{"compound": "amorphous La0.53Ti0.47O1.735", "method": "r2SCAN+rVV10", "remark": "a learned potential made the glass; this method failed its lab check; its conductivities tend to be low", "Allen-Feldman thermal conductivity at room temperature [W/m-K]": 0.788, "300 K thermal diffusivity [mm²/s]": 0.344}
{"compound": "amorphous HfYOxNy (Hf:Y = 78:22, O:N = 67:33)", "method": "r2SCAN+rVV10", "remark": "a learned potential made the glass; this method failed its lab check; its conductivities tend to be low", "Allen-Feldman thermal conductivity at room temperature [W/m-K]": 0.805, "300 K thermal diffusivity [mm²/s]": 0.333}
{"compound": "amorphous Zn51Ge30W19 oxide", "method": "r2SCAN+rVV10", "remark": "a learned potential made the glass; this method failed its lab check; its conductivities tend to be low", "Allen-Feldman thermal conductivity at room temperature [W/m-K]": 0.639, "300 K thermal diffusivity [mm²/s]": 0.268}
{"compound": "amorphous Sb27As18Se55", "method": "r2SCAN+rVV10", "remark": "a learned potential made the glass; this method failed its lab check; its conductivities tend to be low", "Allen-Feldman thermal conductivity at room temperature [W/m-K]": 0.161, "300 K thermal diffusivity [mm²/s]": 0.120}
{"compound": "amorphous Si71Ge15Al14 oxide", "method": "r2SCAN+rVV10", "remark": "a learned potential made the glass; this method failed its lab check; its conductivities tend to be low", "Allen-Feldman thermal conductivity at room temperature [W/m-K]": 0.813, "300 K thermal diffusivity [mm²/s]": 0.474}
{"compound": "amorphous Si21Se79", "method": "r2SCAN+rVV10", "remark": "a learned potential made the glass; this method failed its lab check; its conductivities tend to be low", "Allen-Feldman thermal conductivity at room temperature [W/m-K]": 0.136, "300 K thermal diffusivity [mm²/s]": 0.111}
{"compound": "amorphous Ge0.29As0.12Te0.59", "method": "r2SCAN+rVV10", "remark": "a learned potential made the glass; this method failed its lab check; its conductivities tend to be low", "Allen-Feldman thermal conductivity at room temperature [W/m-K]": 0.134, "300 K thermal diffusivity [mm²/s]": 0.110}